Simulation summary

Crystal & Symmetry & Method & Atomisation energy per atom calculated with diffusion QMC [eV/atom] \\
\hline
akdalaite (Al5O7(OH)) & - & diffusion Monte Carlo on cohesion (with LDA's fixed nodes) & 6.19 \\
Zr2N2S & P63/mmc & diffusion Monte Carlo on cohesion (with LDA's fixed nodes) & 6.94 \\